- B2AsP [No. 115]: MACE-MPA-0 (machine-learned potential) unit cell volume (12 atoms) 152.9 Å³, volume per atom 12.74 Å³